Li3O4Ta [P2/c, monoclinic] / r²SCAN / electron band mass 3.70 m₀